First-principles data

Q: What does r2SCAN meta-GGA give for ScZn3P3 (space group P63/mmc)?
A: The occupation n_3d per Sc atom is 1.8, the centre of gravity of the occupied Sc 3d states with respect to the top of the valence band is -3.46 eV, the occupation n_3d per Zn atom is 10, the centre of gravity of the occupied Zn 3d states with respect to the top of the valence band is -7.67 eV, the occupation n_3p per P atom is 4.6 and the centre of gravity of the occupied P 3p states with respect to the top of the valence band is -3.36 eV.

Q: What does r2SCAN+rVV10 give for the sodium technetium chloride NaTcCl5 (space group C2/c, No. 15)?
A: The mean Bader charge on sodium atoms is 0.90 e, the mean Bader charge on technetium atoms is 1.71 e and the mean Bader charge on chlorine atoms is -0.52 e.